YMg₆Zn₆ (space group Immm, orthorhombic) | DFT (r2SCAN) | volume-normalized absorption cross section of a small nanosphere in water (400–700 nm) 8.8 μm²/μm³ | volume-normalized absorption cross section of a small nanosphere in water (700–1350 nm) 2.8 μm²/μm³
ScCu₃Al₂ (space group P6₃/mmc, hexagonal) | DFT (r2SCAN) | volume-normalized absorption cross section of a small nanosphere in water (400–700 nm) 16 μm²/μm³ | volume-normalized absorption cross section of a small nanosphere in water (700–1350 nm) 4.8 μm²/μm³
Y₂ZnAl₃ (space group Fmmm, orthorhombic) | DFT (r2SCAN) | volume-normalized absorption cross section of a small nanosphere in water (400–700 nm) 14 μm²/μm³ | volume-normalized absorption cross section of a small nanosphere in water (700–1350 nm) 6.6 μm²/μm³
Sr3Zn4Al4 (space group I-43m) | DFT (r2SCAN) | volume-normalized absorption cross section of a small nanosphere in water (400–700 nm) 16 μm²/μm³ | volume-normalized absorption cross section of a small nanosphere in water (700–1350 nm) 5.3 μm²/μm³
PtCu₂Zn₈ (space group Imm2, orthorhombic) | DFT (r2SCAN) | volume-normalized absorption cross section of a small nanosphere in water (400–700 nm) 14 μm²/μm³ | volume-normalized absorption cross section of a small nanosphere in water (700–1350 nm) 3.2 μm²/μm³
YRh2Zn (space group Fm-3m) | DFT (r2SCAN) | volume-normalized absorption cross section of a small nanosphere in water (400–700 nm) 18 μm²/μm³ | volume-normalized absorption cross section of a small nanosphere in water (700–1350 nm) 5.0 μm²/μm³
Sc3Zr2Al3 (space group Immm) | DFT (r2SCAN) | volume-normalized absorption cross section of a small nanosphere in water (400–700 nm) 17 μm²/μm³ | volume-normalized absorption cross section of a small nanosphere in water (700–1350 nm) 4.8 μm²/μm³
LaPd₆P₄ (space group P-6m2, hexagonal) | DFT (r2SCAN) | volume-normalized absorption cross section of a small nanosphere in water (400–700 nm) 18 μm²/μm³ | volume-normalized absorption cross section of a small nanosphere in water (700–1350 nm) 6.9 μm²/μm³
Ag₂Au₃Ga₂ (space group C2/m, monoclinic) | DFT (r2SCAN) | volume-normalized absorption cross section of a small nanosphere in water (400–700 nm) 15 μm²/μm³ | volume-normalized absorption cross section of a small nanosphere in water (700–1350 nm) 2.8 μm²/μm³
BaNi₃Ge₂ (space group P6₃/mmc, hexagonal) | DFT (r2SCAN) | volume-normalized absorption cross section of a small nanosphere in water (400–700 nm) 25 μm²/μm³ | volume-normalized absorption cross section of a small nanosphere in water (700–1350 nm) 6.9 μm²/μm³
Ca2IrGe2 (space group P4/mbm) | DFT (r2SCAN) | volume-normalized absorption cross section of a small nanosphere in water (400–700 nm) 14 μm²/μm³ | volume-normalized absorption cross section of a small nanosphere in water (700–1350 nm) 5.0 μm²/μm³
BaAgZn₃ (space group Fmm2, orthorhombic) | DFT (r2SCAN) | volume-normalized absorption cross section of a small nanosphere in water (400–700 nm) 21 μm²/μm³ | volume-normalized absorption cross section of a small nanosphere in water (700–1350 nm) 4.0 μm²/μm³
Zr₆C₂NS₃ (space group C2/m, monoclinic) | DFT (r2SCAN) | volume-normalized absorption cross section of a small nanosphere in water (400–700 nm) 22 μm²/μm³ | volume-normalized absorption cross section of a small nanosphere in water (700–1350 nm) 5.0 μm²/μm³
ScTi₂Pd₉ (space group P4/mmm, tetragonal) | DFT (r2SCAN) | volume-normalized absorption cross section of a small nanosphere in water (400–700 nm) 8.1 μm²/μm³ | volume-normalized absorption cross section of a small nanosphere in water (700–1350 nm) 1.7 μm²/μm³
Zr₃Ir₂CuZn₂Al (space group Amm2, orthorhombic) | DFT (r2SCAN) | volume-normalized absorption cross section of a small nanosphere in water (400–700 nm) 14 μm²/μm³ | volume-normalized absorption cross section of a small nanosphere in water (700–1350 nm) 4.3 μm²/μm³
LiFe₆Ge₄ (space group R-3m, rhombohedral) | DFT (r2SCAN) | volume-normalized absorption cross section of a small nanosphere in water (400–700 nm) 13 μm²/μm³ | volume-normalized absorption cross section of a small nanosphere in water (700–1350 nm) 4.4 μm²/μm³
YPtZn₃ (space group Cmcm, orthorhombic) | DFT (r2SCAN) | volume-normalized absorption cross section of a small nanosphere in water (400–700 nm) 27 μm²/μm³ | volume-normalized absorption cross section of a small nanosphere in water (700–1350 nm) 3.5 μm²/μm³
La2Au3Sb (space group Pmm2) | DFT (r2SCAN) | volume-normalized absorption cross section of a small nanosphere in water (400–700 nm) 17 μm²/μm³ | volume-normalized absorption cross section of a small nanosphere in water (700–1350 nm) 8.1 μm²/μm³
La₃PtAu₂ (space group Immm, orthorhombic) | DFT (r2SCAN) | volume-normalized absorption cross section of a small nanosphere in water (400–700 nm) 36 μm²/μm³ | volume-normalized absorption cross section of a small nanosphere in water (700–1350 nm) 3.3 μm²/μm³
NiPd₂Cu (space group Fm-3m, cubic) | DFT (r2SCAN) | volume-normalized absorption cross section of a small nanosphere in water (400–700 nm) 17 μm²/μm³ | volume-normalized absorption cross section of a small nanosphere in water (700–1350 nm) 3.3 μm²/μm³
ScTaFe₂ (space group P4/mmm, tetragonal) | DFT (r2SCAN) | volume-normalized absorption cross section of a small nanosphere in water (400–700 nm) 8.9 μm²/μm³ | volume-normalized absorption cross section of a small nanosphere in water (700–1350 nm) 4.4 μm²/μm³
TiRh (space group Cmmm, orthorhombic) | DFT (r2SCAN) | volume-normalized absorption cross section of a small nanosphere in water (400–700 nm) 11 μm²/μm³ | volume-normalized absorption cross section of a small nanosphere in water (700–1350 nm) 4.2 μm²/μm³
Eu₂Si (space group Pnma, orthorhombic) | DFT (r2SCAN) | volume-normalized absorption cross section of a small nanosphere in water (400–700 nm) 14 μm²/μm³ | volume-normalized absorption cross section of a small nanosphere in water (700–1350 nm) 5.3 μm²/μm³
Zr₃Pt₂Ga₄ (space group C2/m, monoclinic) | DFT (r2SCAN) | volume-normalized absorption cross section of a small nanosphere in water (400–700 nm) 12 μm²/μm³ | volume-normalized absorption cross section of a small nanosphere in water (700–1350 nm) 3.9 μm²/μm³
FePt₃ (space group I4/mmm, tetragonal) | DFT (r2SCAN) | volume-normalized absorption cross section of a small nanosphere in water (400–700 nm) 10 μm²/μm³ | volume-normalized absorption cross section of a small nanosphere in water (700–1350 nm) 3.4 μm²/μm³
Mg₂PdAl₃ (space group P6₃/mmc, hexagonal) | DFT (r2SCAN) | volume-normalized absorption cross section of a small nanosphere in water (400–700 nm) 11 μm²/μm³ | volume-normalized absorption cross section of a small nanosphere in water (700–1350 nm) 3.4 μm²/μm³
ScRuZn2 (space group I4/mmm) | DFT (r2SCAN) | volume-normalized absorption cross section of a small nanosphere in water (400–700 nm) 6.8 μm²/μm³ | volume-normalized absorption cross section of a small nanosphere in water (700–1350 nm) 6.2 μm²/μm³
KAgF5 (space group C2/m) | DFT (r2SCAN) | volume-normalized absorption cross section of a small nanosphere in water (400–700 nm) 33 μm²/μm³ | volume-normalized absorption cross section of a small nanosphere in water (700–1350 nm) 2.2 μm²/μm³
Mg₄In₂Sn₃ (space group P-1, triclinic) | DFT (r2SCAN) | volume-normalized absorption cross section of a small nanosphere in water (400–700 nm) 6.2 μm²/μm³ | volume-normalized absorption cross section of a small nanosphere in water (700–1350 nm) 1.7 μm²/μm³
Y2RuF2 (space group I4/mmm) | DFT (r2SCAN) | volume-normalized absorption cross section of a small nanosphere in water (400–700 nm) 19 μm²/μm³ | volume-normalized absorption cross section of a small nanosphere in water (700–1350 nm) 3.6 μm²/μm³
NiRh₂Sn₄ (space group C2/m, monoclinic) | DFT (r2SCAN) | volume-normalized absorption cross section of a small nanosphere in water (400–700 nm) 15 μm²/μm³ | volume-normalized absorption cross section of a small nanosphere in water (700–1350 nm) 4.6 μm²/μm³
Y₄Mg₃Ru (space group P4/mmm, tetragonal) | DFT (r2SCAN) | volume-normalized absorption cross section of a small nanosphere in water (400–700 nm) 20 μm²/μm³ | volume-normalized absorption cross section of a small nanosphere in water (700–1350 nm) 7.2 μm²/μm³